Computed values

compound; space group; functional; remark; result
Mg2Rh3Sb2; R3m; r2SCAN; -; "energy above the ground-state hull 0.0 meV per atom; energy of cohesion 4.19 eV per atom; density of states at the Fermi energy 0.19 per eV per atom; Sommerfeld constant without mass enhancement 3.08 mJ/(mol K²); D_calc 8.23 g/cm^3; energy of formation including the spin-orbit interaction -0.634 eV per atom"
Ba-Pd-Ag-Au compound Ba6PdAgAu2; #146; r2SCAN; -; "energy above the ground-state hull 35 meV per atom; energy of cohesion 3.09 eV per atom; density of states at the Fermi energy 0.65 per eV per atom; Sommerfeld constant without mass enhancement 15.3 mJ/(mol K²); D_calc 5.43 g/cm^3; energy of formation including the spin-orbit interaction -0.478 eV per atom"
Hf-Zr-Bi compound HfZrBi; #62; r2SCAN; -; "energy above the ground-state hull 30 meV per atom; energy of cohesion 5.08 eV per atom; density of states at the Fermi energy 0.57 per eV per atom; Sommerfeld constant without mass enhancement 4.02 mJ/(mol K²); D_calc 11.27 g/cm^3; energy of formation including the spin-orbit interaction -0.270 eV per atom"
Ba2GaZrSe5; Cmc21; r²SCAN+rVV10; -; "energy above the ground-state hull 70 meV per atom; energy of cohesion 4.71 eV per atom; density of states at the Fermi energy 0.23 per eV per atom; Sommerfeld constant without mass enhancement 4.95 mJ/(mol K²); D_calc 5.47 g/cm^3"
Sr-Mg-In compound SrMg2In2; #129; r2SCAN; -; "energy above the ground-state hull 46 meV per atom; energy of cohesion 2.34 eV per atom; density of states at the Fermi energy 0.53 per eV per atom; Sommerfeld constant without mass enhancement 6.20 mJ/(mol K²); D_calc 4.33 g/cm^3"
AgCo(SO4)2; #12; r²SCAN+U; -; "energy above the ground-state hull 5 meV per atom; density of states at the Fermi energy 0.09 per eV per atom; Sommerfeld constant without mass enhancement 2.5 mJ/(mol K²); D_calc 4.05 g/cm^3"
Ni-Pt-Sn compound Ni3Pt4Sn; #139; r2SCAN; -; "energy above the ground-state hull 27 meV per atom; energy of cohesion 5.22 eV per atom; density of states at the Fermi energy 0.79 per eV per atom; Sommerfeld constant without mass enhancement 14.88 mJ/(mol K²); D_calc 15.76 g/cm^3; energy of formation including the spin-orbit interaction -0.204 eV per atom"
Ti2Pt9Au; P4/mmm; r2SCAN; -; "energy above the ground-state hull 1 meV per atom; energy of cohesion 5.98 eV per atom; density of states at the Fermi energy 0.70 per eV per atom; Sommerfeld constant without mass enhancement 19.9 mJ/(mol K²); D_calc 18.52 g/cm^3; energy of formation including the spin-orbit interaction -0.630 eV per atom"
TaNbCTe2; P3m1; r²SCAN+rVV10; -; "energy above the ground-state hull 25 meV per atom; energy of cohesion 6.16 eV per atom; density of states at the Fermi energy 0.18 per eV per atom; Sommerfeld constant without mass enhancement 2.10 mJ/(mol K²); D_calc 9.08 g/cm^3; energy of formation including the spin-orbit interaction -0.586 eV per atom"
Ca-Pd-Au compound CaPd2Au; #166; r2SCAN; -; "energy above the ground-state hull 0.0 meV per atom; energy of cohesion 4.07 eV per atom; density of states at the Fermi energy 0.39 per eV per atom; Sommerfeld constant without mass enhancement 3.68 mJ/(mol K²); D_calc 9.78 g/cm^3; energy of formation including the spin-orbit interaction -0.646 eV per atom"
zirconium titanium telluride (Zr4TiTe8); #166; r²SCAN+rVV10; -; "energy above the ground-state hull 53 meV per atom; energy of cohesion 4.76 eV per atom; density of states at the Fermi energy 0.45 per eV per atom; Sommerfeld constant without mass enhancement 13.7 mJ/(mol K²); D_calc 6.40 g/cm^3; energy of formation including the spin-orbit interaction -0.991 eV per atom"
Hf2ZrO; Pnna; r2SCAN; -; "energy above the ground-state hull 15 meV per atom; energy of cohesion 6.78 eV per atom; density of states at the Fermi energy 0.41 per eV per atom; Sommerfeld constant without mass enhancement 3.88 mJ/(mol K²); D_calc 11.03 g/cm^3; energy of formation including the spin-orbit interaction -1.469 eV per atom"
scandium germanide (Sc6Ge5); #72; r2SCAN; -; "energy above the ground-state hull 34 meV per atom; energy of cohesion 4.85 eV per atom; density of states at the Fermi energy 0.50 per eV per atom; Sommerfeld constant without mass enhancement 13.0 mJ/(mol K²); D_calc 4.85 g/cm^3"
Sc5NSe4; #87; r2SCAN; -; "energy above the ground-state hull 107 meV per atom; energy of cohesion 5.30 eV per atom; density of states at the Fermi energy 0.42 per eV per atom; Sommerfeld constant without mass enhancement 9.9 mJ/(mol K²); D_calc 4.91 g/cm^3"
calcium nickel rhodium boride (Ca2NiRh4B4); #69; r2SCAN; -; "energy above the ground-state hull 5 meV per atom; energy of cohesion 5.67 eV per atom; density of states at the Fermi energy 0.10 per eV per atom; Sommerfeld constant without mass enhancement 2.6 mJ/(mol K²); D_calc 6.88 g/cm^3"
Ba2AcPaN4; P2/m; r2SCAN; -; "energy above the ground-state hull 28 meV per atom; energy of cohesion 5.41 eV per atom; density of states at the Fermi energy 0.06 per eV per atom; Sommerfeld constant without mass enhancement 1.04 mJ/(mol K²); D_calc 8.16 g/cm^3; energy of formation including the spin-orbit interaction -1.278 eV per atom"
W-Ni-Rh-Pt compound WNiRhPt3; #63; r2SCAN; -; "energy above the ground-state hull 92 meV per atom; energy of cohesion 6.01 eV per atom; density of states at the Fermi energy 0.73 per eV per atom; Sommerfeld constant without mass enhancement 10.32 mJ/(mol K²); D_calc 17.91 g/cm^3; energy of formation including the spin-orbit interaction -0.140 eV per atom"
Ca-Ni-Al compound CaNiAl3; #62; r2SCAN; -; "energy above the ground-state hull 16 meV per atom; energy of cohesion 3.98 eV per atom; density of states at the Fermi energy 0.31 per eV per atom; Sommerfeld constant without mass enhancement 3.70 mJ/(mol K²); D_calc 3.35 g/cm^3"
bismuth gallium oxide (Bi2GaO5); #15; r2SCAN; -; "energy above the ground-state hull 87 meV per atom; energy of cohesion 4.09 eV per atom; density of states at the Fermi energy 0.08 per eV per atom; Sommerfeld constant without mass enhancement 1.60 mJ/(mol K²); D_calc 7.61 g/cm^3; energy of formation including the spin-orbit interaction -1.272 eV per atom"
CaRhGa5; P4/mmm; r2SCAN; -; "energy above the ground-state hull 66 meV per atom; energy of cohesion 3.58 eV per atom; density of states at the Fermi energy 0.29 per eV per atom; Sommerfeld constant without mass enhancement 4.83 mJ/(mol K²); D_calc 6.42 g/cm^3"
vanadium chromium germanide (VCr2Ge); #40; r2SCAN; -; "energy above the ground-state hull 39 meV per atom; energy of cohesion 4.02 eV per atom; density of states at the Fermi energy 0.52 per eV per atom; Sommerfeld constant without mass enhancement 4.92 mJ/(mol K²); D_calc 7.49 g/cm^3"
Pt-Ag-In compound PtAgIn4; #123; r2SCAN; -; "energy above the ground-state hull 9 meV per atom; energy of cohesion 3.35 eV per atom; density of states at the Fermi energy 0.33 per eV per atom; Sommerfeld constant without mass enhancement 4.68 mJ/(mol K²); D_calc 9.23 g/cm^3; energy of formation including the spin-orbit interaction -0.320 eV per atom"
MgW2Ir3; P4/mmm; r2SCAN; -; "energy above the ground-state hull 18 meV per atom; energy of cohesion 6.84 eV per atom; density of states at the Fermi energy 0.49 per eV per atom; Sommerfeld constant without mass enhancement 6.90 mJ/(mol K²); D_calc 17.95 g/cm^3; energy of formation including the spin-orbit interaction -0.324 eV per atom"
Y3CSb; #63; r2SCAN; -; "energy above the ground-state hull 0.0 meV per atom; energy of cohesion 5.34 eV per atom; density of states at the Fermi energy 0.65 per eV per atom; Sommerfeld constant without mass enhancement 7.65 mJ/(mol K²); D_calc 5.62 g/cm^3; energy of formation including the spin-orbit interaction -0.835 eV per atom"
Sc-Ni-Pd compound ScNi4Pd; #216; r2SCAN; -; "energy above the ground-state hull 18 meV per atom; energy of cohesion 4.81 eV per atom; density of states at the Fermi energy 0.87 per eV per atom; Sommerfeld constant without mass enhancement 12.24 mJ/(mol K²); D_calc 8.45 g/cm^3"
Ti2Co2Pt2ZnAl; P-4m2; r2SCAN; -; "energy above the ground-state hull 0.0 meV per atom; energy of cohesion 5.17 eV per atom; density of states at the Fermi energy 0.34 per eV per atom; Sommerfeld constant without mass enhancement 6.48 mJ/(mol K²); D_calc 10.44 g/cm^3; energy of formation including the spin-orbit interaction -0.761 eV per atom"
Rh-V-Ga compound Rh2VGa; #59; r2SCAN; -; "energy above the ground-state hull 52 meV per atom; energy of cohesion 5.17 eV per atom; density of states at the Fermi energy 0.51 per eV per atom; Sommerfeld constant without mass enhancement 4.80 mJ/(mol K²); D_calc 10.01 g/cm^3"
V4GaSiN2; P-6m2; r2SCAN; -; "energy above the ground-state hull 92 meV per atom; energy of cohesion 5.33 eV per atom; density of states at the Fermi energy 0.70 per eV per atom; Sommerfeld constant without mass enhancement 13.20 mJ/(mol K²); D_calc 6.01 g/cm^3"
YRh2GeSi; #107; r2SCAN; -; "energy above the ground-state hull 0.0 meV per atom; energy of cohesion 5.79 eV per atom; density of states at the Fermi energy 0.47 per eV per atom; Sommerfeld constant without mass enhancement 5.50 mJ/(mol K²); D_calc 7.82 g/cm^3"
erbium platinum silicide (ErPt2Si2); #139; r2SCAN; 4f levels left out; "energy above the ground-state hull 67 meV per atom; density of states at the Fermi energy 0.52 per eV per atom; Sommerfeld constant without mass enhancement 6.15 mJ/(mol K²); D_calc 12.08 g/cm^3; energy of formation including the spin-orbit interaction -1.054 eV per atom"
Sc-Co-Ag compound Sc3CoAg2; #65; r2SCAN; -; "energy above the ground-state hull 29 meV per atom; energy of cohesion 4.03 eV per atom; density of states at the Fermi energy 0.64 per eV per atom; Sommerfeld constant without mass enhancement 9.12 mJ/(mol K²); D_calc 6.11 g/cm^3"
NiSi3P2; #1; r2SCAN; -; "energy above the ground-state hull 53 meV per atom; energy of cohesion 4.47 eV per atom; density of states at the Fermi energy 0.03 per eV per atom; Sommerfeld constant without mass enhancement 0.48 mJ/(mol K²); D_calc 3.62 g/cm^3"